K₂Na₄Be₂O₅ in #136, K vacancy defect | r2SCAN with HSE06 band edges (remark: further charges may be stable) | no-phonon line energy for electron trapping by the defect in charge state 0: 2.74 eV | lattice reorganization energy λ (e⁻ capture, initial q = 0): 1.02 eV | average phonon energy ⟨ħω⟩ for electron trapping at a defect of charge 0: 73 meV | lower-bound Huang-Rhys factor for capture of an electron by the defect with charge 0: 13.9 | classical energy barrier to non-radiative electron capture by the defect in charge state 0: 0.73 eV | luminescence peak if a centre of charge 0 captures an electron radiatively: 1.72 eV
orthorhombic germanium monosulfide in #62, Ni-on-Ge substitution | r2SCAN+rVV10 with HSE06 band edges (remark: further charges may be stable) | zero-phonon transition energy for hole capture by the q = -1 defect: 0.95 eV | relaxation energy for hole capture in charge state -1: 0.24 eV | average phonon energy for hole capture in charge state -1: 25 meV | ΔE_b (classical, nonradiative hole capture, q = -1): 0.52 eV | peak emission energy E_em for hole capture at charge -1 (if radiative): 0.71 eV | spectral width of the emission at T = 300 K (h⁺ capture, initial q = -1): 0.27 eV